First-principles data

| compound | space group | functional | result |
|---|---|---|---|
| C$_{10}$H$_{14}$Cl$_{2}$CoN$_{2}$O$_{2}$ | P-1, No. 2 | r²SCAN+rVV10 | volume of the conventional unit cell 297.3 Å³; number of atoms in the cell 31 |
| Lu$_{2}$Te$_{3}$ | Fddd, No. 70 | r²SCAN+rVV10 | volume of the conventional unit cell (80 atoms) 2601 Å³ |
| CsB$_{2}$VO$_{6}$ | Pmn2$_{1}$, No. 31 | PBE+U | volume of the conventional unit cell (20 atoms) 313.4 Å³; volume per atom 15.67 Å³ |
| Ti$_{3}$TaSn$_{2}$ | Cmmm, No. 65 | r2SCAN | volume of the conventional unit cell (Z = 2) 219.5 Å³ |